First-principles data

| compound | symmetry | theory | remark | result |
|---|---|---|---|---|
| BaWN3 | P21/c | DFT (r2SCAN) | - | cell volume 335.6 Å³; number of formula units Z 4 |
| Cd2STe | P-4m2 | DFT (PBEsol) | - | cell volume V 117.2 Å³; number of formula units Z 1 |
| Ba3Mo2O7 | I4/mmm | hybrid DFT (HSE06) | - | unit-cell volume (Z = 2) 354.0 Å³ |
| scheelite-type NaO₄I | I4₁/a | DFT (PBEsol) | - | volume of the conventional unit cell 337.6 Å³; number of atoms in the cell 24 |
| rock-salt magnesium telluride | - | AFQMC | - | conventional cell volume (8 atoms) 208.0 Å³; volume per atom 26.00 Å³ |
| Mg8Ni4C | Fd-3m | DFT (PBE) | - | unit cell volume 1676 Å³; number of formula units Z 8 |
| Ba3SrTa2O9 | P-3m1 | DFT (r2SCAN) | - | unit-cell volume (Z = 1) 233.1 Å³ |
| Cd₅OTe₄ | I-4m2 | SevenNet-l3i5 (machine-learned potential) | - | volume of the conventional unit cell (Z = 2) 628.2 Å³ |
| Sn5Si3 | P-43m | DFT (r2SCAN) | - | unit cell volume 232.9 Å³; number of atoms in the cell 8 |
| TaWMo | P3m1 | optB88-vdW | - | unit-cell volume (3 atoms) 49.78 Å³ |
| Al₈P₇As | Fmm2 | DFT (r2SCAN) | - | volume of the conventional unit cell 1329 Å³; number of formula units Z 4 |
| Zr₆O | Pnma | DFT (r2SCAN) | - | cell volume V 574.0 Å³; number of atoms in the cell 28 |
| Fe₂Pt₂Ga | C2/m | SCAN+rVV10 | doubtful: it relaxed to a cell whose proportions differ from the given one's by over 8% | volume of the unit cell 134.9 Å³; number of formula units Z 2; volume per atom 13.49 Å³ |
| L12 DyAl₃ | - | DFT (r2SCAN) | - | unit cell volume (4 atoms) 75.85 Å³ |
| VNi₂Te₃ | P2₁/m | r²SCAN+D3(BJ) | - | unit-cell volume 256.5 Å³; number of formula units Z 2 |
| CsK₂CuF₆ | P2₁/c | DFT (r2SCAN) | - | volume of the conventional unit cell 356.4 Å³; number of formula units Z 2 |